Calculated properties

| compound | space group | case | theory | remark | result |
|---|---|---|---|---|---|
| double perovskite Cs₂NaScBr₆ | - | (210)-oriented surface | r²SCAN+rVV10 | - | surface energy σ 0.31 J m⁻² |
| La6RhP2S3 | C2/m | - | r²SCAN+rVV10 | - | principal EFG component V_zz at the Rh site 5.27 ×10²¹ V/m²; asymmetry parameter of the electric field gradient at Rh 0.58; principal EFG component V_zz at the P site 0.75 ×10²¹ V/m²; asymmetry parameter of the electric field gradient at P 0.51 |
| BaCu2O2 | I41/amd | temperature: 300 | Boltzmann equation in PET-MAD, on a structure that the potential relaxed and DFT didn't | - | wave-like tunneling fraction of κ_L at 300 K from the Boltzmann transport equation with a machine learning potential 12.85 %; Γ_4ph/Γ_total of heat-carrying modes (300 K, BTE, ML potential) 16.0 %; phonon mean free path at 50% cumulative lattice thermal conductivity at 300 K (BTE, machine-learning potential) 8.9 nm; a-axis lattice thermal conductivity at 300 K (BTE, machine-learned potential) 2.76 W/mK; phononic thermal conductivity κ_ph parallel to the crystallographic b axis at 300 K from the BTE with a machine learning potential (MLP) 2.76 W/mK; MLIP-based BTE lattice thermal conductivity along c at 300 K 1.88 W/mK |
| Li₂HfZr₃N₆ | Cm, no. 8 | - | DSH | - | computed lowest direct bandgap 3.142 eV |
| Sr2LaPd | Cmcm | - | DFT (r2SCAN) | - | principal EFG component V_zz at the Sr site -1.26 ×10²¹ V/m²; asymmetry parameter of the electric field gradient at Sr 0.20; Sr NQCC (absolute value) 9.28 MHz; frequency of the uppermost Sr NQR line 1.54 MHz; principal EFG component V_zz at the La site -3.47 ×10²¹ V/m²; asymmetry parameter of the electric field gradient at La 0.89 |
| Hf4Fe3Ir | P4/mmm | - | DFT (PBEsol) | - | N(E) within ~0.2 eV of E_F 0.596 states/eV per atom; modulus of rigidity (Hill average) 62.72 GPa; modulus of elasticity (Hill average) 169.7 GPa; elastic modulus C11 260.6 GPa; elastic modulus C12 154.5 GPa; elastic modulus C13 156.5 GPa |
| Sr2MnSbO6 | I4/m | at 300 K | r²SCAN+U | - | frequency below which phonons contribute 50% of κ_L in 100 nm grains 91 cm-1; frequency below which phonons contribute 90% of κ_L in 100 nm grains 350 cm-1 |
| FeCo₂Pt₆Ni₃ | C2/m, no. 12 | - | DFT (PBEsol) | - | average volume per atom 13.0 Å³ per atom |
| alpha-magnesium orthogermanate | - | interstitial magnesium, in the growth that favours it most | r²SCAN with HSE06 band edges | further charges may be stable | formation energy for E_F in the middle of the band gap 1.69 eV |
| C₉H₁₆ClNO₅ | P1̄, no. 2 | - | r²SCAN+rVV10 | - | mean net atomic charge of C from Bader analysis 0.26 e; mean net atomic charge of H from Bader analysis 0.36 e; mean net atomic charge of O from Bader analysis -1.24 e; mean net atomic charge of N from Bader analysis -1.14 e; mean net atomic charge of Cl from Bader analysis -0.75 e |
| C₁₈H₁₅NO₂ | P2₁, no. 4 | - | r²SCAN+D3(BJ) | doubtful: the cell isn't fully relaxed | electron effective mass 2.46 m0 |
| LuUCu₄Si₄ | P4/mmm, no. 123 | - | DFT (r2SCAN) | - | U spin moment magnitude (with SOC) 2.09 μ_B |